First-principles data

r²SCAN run on NiPt₃ (space group Imm2) finished: shear modulus = 72.5 GPa, Young's modulus = 197 GPa, Poisson ratio = 0.36, density = 18.4 g/cm³, hydrostatic bulk modulus = 236 GPa, universal anisotropy index = 1.5
r²SCAN run on NbPd₃Pt₄ (space group I4/mmm) finished: elastic constant (C11) = 314 GPa, elastic constant (C12) = 191 GPa, elastic constant (C13) = 189 GPa, elastic constant (C33) = 312 GPa, elastic constant (C44) = 101 GPa, elastic constant (C66) = 118 GPa
r2SCAN + SOC run on Ba₂PrSbO₆ (space group Fm3̄m), p-type carriers finished: Seebeck coefficient at 900 K (doping 1e+18 per cm³) = 863 μV/K, Seebeck coefficient at 900 K (doping 1e+19 per cm³) = 665 μV/K, Seebeck coefficient at 900 K (doping 1e+20 per cm³) = 467 μV/K, Seebeck coefficient at 900 K (doping 1e+21 per cm³) = 268 μV/K
r2SCAN+rVV10 run on amorphous GeAsSe (atomic ratio Ge:As:Se = 32:32:36) (remark: a learned potential made the glass) finished: density = 4.670 g/cm³, Young's modulus = 28.915 GPa, mean coordination = 2.977, mean bond length = 2.450 Å, formation energy = -0.046 eV/atom
DFT-LDA run on WNb2S3Se3 (space group P3m1) finished: density of states within about 0.2 eV of the Fermi level = 0.556 states/eV per atom
r²SCAN run on CsAg₃Te₃ (space group C2/m) finished: shear modulus = 6 GPa, Young's modulus = 17 GPa
r2SCAN+U run on Mg₆NiMnO₈ (space group P4/mmm), for T = 600 K finished: lattice thermal conductivity (a) = 13 W/(m K), lattice thermal conductivity (b) = 13 W/(m K), lattice thermal conductivity (c) = 10 W/(m K)
r²SCAN run on Hf₃Pd₂Si₄ (space group C2/m) finished: formation energy = -0.75 eV per atom
HSE run on MgSnO₃ (space group P2₁/m), -0.8% strain applied along the [010] axis finished: computed band gap = 4.20 eV [lab value: MgSnO3 (phase not stated): optical gap 3.38 eV (film, direct allowed, spray-deposited from 1:1 Mg:Sn solution, annealed at 500 C, Tauc plot)]
perturbation theory (r2SCAN) run on CaLuCuZn₃As₄ (space group P3m1), temperature: 900, bands: hse06, carriers: electrons, doping: 19 finished: electronic permittivity, as AMSET was given it = 13.3
r2SCAN+U run on BaLa2Cr2TiO9 (space group Cmmm) finished: mean electron effective mass = 3.80 electron masses
CAM-B3LYP run on Mg₂HgZn₃O₆ (space group P3m1) finished: computed smallest direct gap = 4.061 eV
r²SCAN run on Ca₅LaZn₆ (space group Cmmm) finished: resistivity times mean free path along worst axis = 18.6 ×10⁻¹⁶ Ω m²
r²SCAN run on Hf3AlC (space group Cmcm) (remark: metallic, and in good metals electrons carry most of the heat) finished: bulk over shear modulus = 1.38, longitudinal sound speed = 5.18 km/s, transverse sound speed = 3.15 km/s, mean sound speed = 3.48 km/s, Debye temperature = 400 K, minimum lattice thermal conductivity = 0.96 W/(m K)
r2SCAN+rVV10 run on hexagonal zirconium (101̄0) grown on triclinic HZO (101) [baddeleyite (-101)] finished: shortest distance across = 2.13 Å, interface dipole = 0.95 eV
r2SCAN+rVV10 run on C2H5N3NaO4PS (space group P-1) finished: computed band gap = 4.03 eV
r2SCAN+rVV10 run on NiGeS3 (space group Amm2) finished: electrons per atom (filled shells, Ni 3d) = 8.7, band centre from the valence band top (filled shells, Ni 3d) = -1.27 eV, electrons per atom (filled shells, Ge 4s) = 1.2, band centre from the valence band top (filled shells, Ge 4s) = -10.56 eV, electrons per atom (filled shells, Ge 4p) = 2.2, electrons per atom (filled shells, S 3p) = 4.5
HSE06 + SOC run on Ge₀.₀₃₁₂₅Si₀.₉₆₈₇₅/Ge₀.₁₅₆₂₅Si₀.₈₄₃₇₅ heterojunction on a (001) Si substrate finished: electron barrier from the first layer into the second = 0.0343 eV, hole barrier from the first layer into the second = -0.130 eV, computed first layer's gap = 1.10 eV, computed second layer's gap = 1.00 eV
r2SCAN+U+rVV10 run on HgCrSbCl6 (space group P312) finished: energy above hull = 133 meV/atom, density = 3.30 g/cm³, formation energy with spin-orbit coupling = -0.940 eV/atom
rVV10 run on Mo₃VS₆Se₂ (space group P3m1), neutral S vacancy (Vac_S) (site 3 of 6), 36-atom host supercell finished: density of states within about 0.4 eV of the Fermi level = 0.240 states/eV per atom, spin polarisation near the Fermi level = -23.87 %, net spin moment of the cell = 2.477 μB, largest spin moment on one atom = 0.772 μB
MGGAC run on CdZn5S4Te2 (space group P3m1) finished: computed widest gap near the Fermi level = 1.239 eV, computed gap between filled and empty levels = 1.239 eV
r2SCAN+rVV10 run on Ga₃AsSe₃ (space group Cm) finished: isochoric specific heat at 298 K = 0.314 J/(g K)
r²SCAN run on YNi₆Ge₄ (space group P6̄m2) finished: absorption of a small sphere in water (400 to 700 nm) = 16 μm²/μm³, absorption of a small sphere in water (700 to 1350 nm) = 5.9 μm²/μm³
r²SCAN run on Li₄CuO₃ (space group Cc) finished: electron mass (along b) = 36 m_e, electron mass (at 6° from [101]) = 37 m_e
BLYP run on AlB2-type NbB2 (space group P6/mmm), +3.6% shear strain between [11-20] and [0001] finished: lowest optical phonon at the zone centre (negative if imaginary) = 358.9 cm⁻¹
r2SCAN+rVV10 shifted to the HSE06 gap run on C₈H₁₂CuN₆O₈ (space group P2₁/c) finished: refractive index at long wavelengths = 1.68, electronic permittivity = 2.81, refractive index at 589 nm = 1.70, birefringence at long wavelengths = 0.185, birefringence at 589 nm = 0.196, Abbe number = 41
r²SCAN run on Y2Zn2TaN5 (space group C2/m) finished: density = 7.12 g/cm³, energy above competing phases = 129 meV/atom, cohesive energy = 5.38 eV/atom
r2SCAN+rVV10 run on AgSn3Cl7 (space group P21) finished: computed least direct gap with spin-orbit coupling = 2.82 eV
r2SCAN+rVV10 run on Tb₇FeI₁₂ (space group R3̄), (112̄0)-oriented surface, top layer I, then I, from the bulk band edges (remark: 4f levels left out) finished: surface ionization energy = 4.02 eV
HSE run on Zn₂AsBr (space group I4̄2d) finished: computed band gap = 2.20 eV
r²SCAN run on barite-type KClO₄ finished: energy above hull = 28 meV/atom, cohesive energy = 2.99 eV/atom, density = 2.57 g/cm³ [lab value: density 2.5298 g/cm³ (orthorhombic, 298 K)]
r2SCAN+rVV10 with HSE06 band edges run on Bi₂Te₃ (space group C2/m), interstitial Te (Teᵢ), Δμ at the growth limit of lowest defect ΔHf (remark: further charges may be stable) finished: formation energy with Fermi level at valence band top (charge 0) = 1.17 eV, formation energy with Fermi level at valence band top (charge -1) = 2.00 eV, formation energy with Fermi level at valence band top (charge -2) = 2.42 eV